First-principles data

crystal; space group; theory; conventional cell volume (6 atoms) [Å³]
Fe3Co2Pd; P-3m1, No. 164; SevenNet-0 (machine-learned potential); 72.85